Computed values

- intermetallic CoCu2Al4 in R-3m, No. 166: EAM (force field) (remark: doubtful: it relaxed to a cell whose proportions differ from the given one's by over 8%) lowest ω_opt(Γ) (< 0 if imaginary) 49.69 cm-1
- CdHfN2 in R-3m: PET-OMat-S (machine-learned potential) lowest ω_opt(Γ) (< 0 if imaginary) 54.77 cm-1
- calcium gold arsenide CaAuAs in P4/nmm, No. 129: PET-OMAD-S (machine-learned potential) lowest ω_opt(Γ) (< 0 if imaginary) 32.28 cm-1
- gold indium bismuth antimonide Au2In2BiSb in P-4m2, No. 115, under biaxial strain of +3% in the (001) plane: GGA-PBEsol lowest ω_opt(Γ) (< 0 if imaginary) 40.24 cm-1
- ordered In0.4Al0.6N in R3m, No. 160, (0001) biaxial strain, ε∥ = +2%, ε⊥ = 0: GGA-PBEsol lowest ω_opt(Γ) (< 0 if imaginary) 63.30 cm-1
- NaCdIrH6 in F-43m, at 2.5 GPa: LDA lowest ω_opt(Γ) (< 0 if imaginary) 85.80 cm-1
- NaAgCdGeSe4 in I-4: r²SCAN lowest ω_opt(Γ) (< 0 if imaginary) 28.35 cm-1
- intermetallic BaIn2 in Imma, No. 74: HSE lowest ω_opt(Γ) (< 0 if imaginary) 62.48 cm-1